Calculated properties

PET-OMAD-S (machine-learned potential) run on cubic Rb2PdH6 (No. 225) finished: cell volume (Z = 4) = 603.3 Å³
r²SCAN run on Li3PdH2 (P4/mmm) finished: cell volume = 69.42 Å³, number of atoms in the cell = 6
r²SCAN run on rhombohedral MgW6O12 (No. 148) finished: cell volume (hexagonal axes) = 680.6 Å³, number of atoms in the cell = 57
r²SCAN run on monoclinic CuZnF5 (No. 14) finished: cell volume (Z = 4) = 322.6 Å³
r2SCAN+rVV10 run on SnMoN2 (P-6m2) finished: cell volume (4 atoms) = 47.92 Å³
r²SCAN run on monoclinic AgCuSiTe3 (No. 9) finished: cell volume (24 atoms) = 675.1 Å³, volume per atom = 28.13 Å³
SevenNet-l3i5 (machine-learned potential) run on tetragonal AuAg2AsO4 (No. 121) finished: cell volume = 245.9 Å³, number of atoms in the cell = 16
r²SCAN run on monoclinic Ni3Pt2B2 (No. 12) finished: cell volume = 146.4 Å³, number of atoms in the cell = 14
MACE-MPA-0 (machine-learned potential) run on tetragonal Ru3PtNiSi5 (No. 99) finished: cell volume = 126.7 Å³, number of formula units Z = 1
PBEsol run on monoclinic MgCdZn2O4 (No. 8) finished: cell volume = 206.2 Å³, number of formula units Z = 2
PBEsol run on Al5P3Sb2 (I-4m2) finished: cell volume (20 atoms) = 473.6 Å³
r²SCAN run on cubic Mn2AuGa (No. 225) finished: cell volume = 250.6 Å³, number of atoms in the cell = 16, volume per atom = 15.66 Å³
r²SCAN run on orthorhombic FeB2 (No. 62) finished: cell volume (12 atoms) = 84.84 Å³
r²SCAN run on BaScF6 (R-3m) finished: cell volume (hexagonal axes, Z = 3) = 361.9 Å³, volume per atom = 15.08 Å³
r²SCAN run on monoclinic Tl2Sb2O(AsO4)2 (No. 14) finished: cell volume = 1159 Å³, number of atoms in the cell = 60
PET-OMat-S (machine-learned potential) run on tetragonal Gd2Pd2Pb (No. 127) finished: cell volume = 234.6 Å³, number of formula units Z = 2, volume per atom = 23.46 Å³
HISS run on tetragonal Sn2C (No. 119) finished: cell volume (Z = 4) = 256.9 Å³
SevenNet-0 (machine-learned potential) run on hexagonal TaGe (No. 194) finished: cell volume (4 atoms) = 90.10 Å³
PBEsol run on rhombohedral Sc3Hf2N4 (No. 166) finished: cell volume (hexagonal axes) = 341.7 Å³, number of formula units Z = 3
PBEsol run on rhombohedral B5P2BiSb2 (No. 160) finished: cell volume (hexagonal axes, 30 atoms) = 472.8 Å³
r²SCAN run on LiMnGe (P63/mmc) finished: cell volume (6 atoms) = 91.86 Å³
r²SCAN run on trigonal Ba5Cr5O14 (No. 164) finished: cell volume = 340.3 Å³, number of formula units Z = 1
r2SCAN+rVV10 run on tetragonal Ag2GaSe2I (No. 119) finished: cell volume (Z = 2) = 327.0 Å³, volume per atom = 27.25 Å³
PBE run on orthorhombic Er3Co6Sn5 (No. 71) finished: cell volume = 509.0 Å³, number of atoms in the cell = 28